## BaCa₂Zn₃ in #123
r²SCAN results
Ba 5p orbital occupancy per atom: 6.0
band center ε_5p − EF of occupied Ba states: -14.09 eV
Zn 3d orbital occupancy per atom: 10
band center ε_3d − EF of occupied Zn states: -7.18 eV

## Sc₆AsSe₃ in #11
r²SCAN results
Sc 3d orbital occupancy per atom: 2.0
band center ε_3d − EF of occupied Sc states: -2.08 eV
As 4s orbital occupancy per atom: 1.6
band center ε_4s − EF of occupied As states: -11.57 eV
As 4p orbital occupancy per atom: 4.0
band center ε_4p − EF of occupied As states: -3.52 eV

## barium orthotellurate in #14
r²SCAN results
O 2p orbital occupancy per atom: 5.2
occupied O 2p band center relative to the valence band maximum: -1.63 eV

## Zr₃TeI₇ in #156
r²SCAN+rVV10 results
I 5p orbital occupancy per atom: 5.2
occupied I 5p band center relative to the valence band maximum: -3.17 eV